Computed values

Task: estimate the LDA result for TlInF2 (Amm2).
Answer: unit cell volume 152.6 Å³, number of atoms in the cell 8 and volume per atom 19.07 Å³

Q: What does LDA give for Al4Sb3As (P-43m)?
A: The unit-cell volume is 214.3 Å³, the number of formula units Z is 1 and the volume per atom is 26.78 Å³.

Q: What does PET-MAD-S 1.6 (machine-learned potential) give for Ta2O5 (P-1)?
A: The cell volume is 96.64 Å³ and the number of atoms in the cell is 7.

Q: What does PBEsol give for TlKS (Pnma)?
A: The conventional cell volume (12 atoms) is 348.6 Å³.

Task: estimate the PBEsol result for V6GeSi (Pm-3).
Answer: conventional cell volume (8 atoms) 102.2 Å³

Q: What does MACE-MPA-0 (machine-learned potential) give for ilmenite MgTiO3?
A: The volume of the unit cell (hexagonal axes, 30 atoms) is 319.1 Å³.

Q: What does r2SCAN+rVV10 give for BaPb2As2 (P-3m1)?
A: The volume of the unit cell is 163.1 Å³ and the number of formula units Z is 1.

Task: estimate the PBEsol result for Li2CaGeO4 (I-42m).
Answer: cell volume 172.4 Å³ and number of atoms in the cell 16

Q: What does r2SCAN give for GdY2Pd3 (P4/mmm)?
A: The cell volume V (6 atoms) is 129.5 Å³.

Q: What does r2SCAN give for HfMoN2 (Pnnm)?
A: The unit-cell volume (Z = 2) is 87.57 Å³.

Q: What does r2SCAN give for Sr15Fe2Ti8O35 (C2/c)?
A: The cell volume is 3077 Å³ and the number of atoms in the cell is 240.

Q: What does SevenNet-0 (machine-learned potential) give for Au2MnSn (Fm-3m)?
A: The conventional cell volume (Z = 4) is 305.2 Å³.

Q: What does r2SCAN+SOC give for CuPtAl2 (Pmmm)?
A: The conventional cell volume (Z = 1) is 54.77 Å³.

Q: What does HSE06 give for LiRhNiIn (F-43m)?
A: The conventional cell volume (Z = 4) is 223.4 Å³.

Q: What does WC give for NaBiTi2O6 (P4/mmm)?
A: The volume of the unit cell is 116.1 Å³ and the number of formula units Z is 1.

Q: What does HSE06 give for Ba2Mg12Ge7 (P-6)?
A: The volume of the conventional unit cell (21 atoms) is 469.8 Å³.